Computed values

Task: estimate the r2SCAN meta-GGA result for a-Ta$_{69}$Ti$_{21}$Zr$_{10}$ (remark: a learned potential made the glass; some cells are partly ordered; not converged).
Answer: 300 K thermopower 4.8 μV/K